Within r²SCAN, ordered AgIn0.5Al0.5 (space group #12) is found to have a L* (CIELAB colour) of 90, an a* of 0.00, a b* of -1 and a C* (CIELAB color) of 1. CLa3Pd (space group #12) was studied in r²SCAN, where its L* (CIELAB colour) equals 76, its a* equals -1, its b* equals 3 and its C* (CIELAB color) equals 3. Al4GaLa2Pt3 (space group #115) was studied in r²SCAN, where its L* (CIELAB colour) equals 78, its a* equals 6, its b* equals 3 and its C* (CIELAB color) equals 6. Within r²SCAN, Au3Pt (space group #139) is found to have a L* (CIELAB colour) of 81, an a* of 0.00, a b* of 3 and a C* (CIELAB color) of 3. Ag6InZn6 (space group #191) was studied in r²SCAN, where its L* (CIELAB colour) equals 90, its a* equals 2, its b* equals 1 and its C* (CIELAB color) equals 2. Within r²SCAN, Hf2MgN6Ti3 (space group #12) is found to have a L* (CIELAB colour) of 72, an a* of 14, a b* of 33 and a C* (CIELAB color) of 36. Within r²SCAN, CGe2PuTc2 (space group #123) is found to have a L* (CIELAB colour) of 77, an a* of -2, a b* of 4 and a C* (CIELAB color) of 5. Within r²SCAN, TiP (space group P63/mmc) is found to have a L* (CIELAB colour) of 73, an a* of -4, a b* of 2 and a C* (CIELAB color) of 5.